{"compound": "Y₂RhGe", "space_group": "Amm2", "system": "in the unit cell of Y₂AuGe", "method": "DFT-r2SCAN", "lowest zone-center optical phonon frequency (negative if imaginary) [cm^-1]": 74.25}
{"compound": "Cd₅(BO₃)₃Cl", "space_group": "Cm", "method": "DFT-r2SCAN", "Pugh's ratio B/G": 3.52, "compressional wave velocity [km s⁻¹]": 5.16, "v_t [km s⁻¹]": 2.34, "Debye velocity [km s⁻¹]": 2.64, "Debye characteristic temperature [K]": 338, "minimum lattice thermal conductivity κ_min [W m-1 K-1]": 1.0}
{"compound": "HfNiIrGa", "space_group": "I-4m2", "method": "DFT-r2SCAN", "remark": "metallic, and in good metals electrons carry most of the heat", "Pugh's ratio B/G": 3.96, "compressional wave velocity [km s⁻¹]": 4.38, "v_t [km s⁻¹]": 1.90, "Debye velocity [km s⁻¹]": 2.15, "Debye characteristic temperature [K]": 261, "minimum lattice thermal conductivity κ_min [W m-1 K-1]": 0.76}
{"compound": "Sr6AsN2I3", "space_group": "C2/m", "method": "r2SCAN+rVV10", "convex hull distance ΔE_hull [meV per atom]": 29, "cohesive energy [eV atom⁻¹]": 3.83, "theoretical density [g/cm³]": 4.76, "spin-orbit-corrected formation energy per atom [eV atom⁻¹]": -1.433}
{"compound": "C₅H₄N₂Se₂", "space_group": "P2₁/m", "method": "rVV10", "V/N [Å³ per atom]": 12.0}
{"compound": "RbCeMgBr6", "space_group": "P-31c", "method": "r2SCAN+U", "density-of-states mass of conduction electrons [mₑ]": 29, "CB effective density of states at room temperature [cm^-3]": 4e+21, "CB1–CB2 separation within the CBM spin channel [eV]": 0.00, "energy offset to the CBM of the other spin channel [eV]": 0.85, "hole density-of-states effective mass [mₑ]": 23, "effective density of states in the valence band at room temperature [cm^-3]": 2.7e+21}
{"compound": "CsHoCoSe₃", "space_group": "Cmcm", "method": "r2SCAN+rVV10", "formation energy per atom [eV atom⁻¹]": -1.48}
{"compound": "C11H8ClN5O7", "space_group": "P-1", "method": "r2SCAN+rVV10", "N 2p PDOS per atom integrated over occupied states": 2.6, "occupied N 2p band centre relative to the VBM [eV]": -7.26, "Cl 3p PDOS per atom integrated over occupied states": 5.0, "occupied Cl 3p band centre relative to the VBM [eV]": -3.92}